Calculated properties

EuZn2GaSi (space group I4mm) / PBEsol+D3(BJ)+U (remark: another spin order may be lower) / net moment: 7.01 μB per formula unit
cubic Sn3Pb2Ag3P6 (space group #217) / DFT-r2SCAN / net moment: 0.00 μB per formula unit
monoclinic AgPd2Eu2 (space group #15) / DFT-HSE06 (remark: another spin order may be lower) / net moment: 14.24 μB per formula unit
Rb4ZrS4 (space group P-421c) / DFT-PBE / net moment: 0.00 μB per formula unit
Mn2Co3NiAu2N (space group Fmm2) / vdW-DF-cx (remark: another spin order may be lower) / net moment: 10.34 μB per formula unit
L12 PdFe3 (space group #221) / DFT-PBEsol / net moment: 8.36 μB per formula unit
cubic GeBO3Cl (space group #198) / DFT-HSE06 / net moment: 0.00 μB per formula unit
tetragonal Zn6CuMn (space group #123) / mTASK / net moment: 3.91 μB per formula unit